First-principles data

TlHCl2 in P21/m | v2-sregTM | computed widest gap in the density of states around E_F: 3.529 eV | computed HOMO-LUMO energy gap ΔE_HL: 3.529 eV